According to PBEsol+DMFT, Ga$_3$NiBa (I4mm) has a coefficient of the T-linear term in the electronic heat capacity of 7.750 mJ/(mol K²).